Nb2Ni3Si [P4_332, cubic] by r2SCAN => volume 12.9 Å³/atom
CdY2Ag [P4/mmm, tetragonal], (001)-plane biaxial strain: -2.4% by HSE06 => volume 25.1 Å³/atom
TiNbN2 [P4/mmm], -1.6% biaxial strain in the (001) plane by vdW-DF-cx => volume 9.9 Å³/atom
InAl5P4As2 [P3m1, trigonal] by optB88-vdW => volume 22.6 Å³/atom
GeSiC3 [Imm2], at 2.5 GPa by PET-OMat-S (machine-learned potential) => volume 10.0 Å³/atom
C12H11ClN4O2 [P-1, triclinic] by r2SCAN+rVV10 => volume 9.9 Å³/atom
RhIn2 [Cmc2_1, orthorhombic] by PBEsol => volume 21.7 Å³/atom
TiCo2Ni [P4/mmm, tetragonal] by r2SCAN => volume 11.6 Å³/atom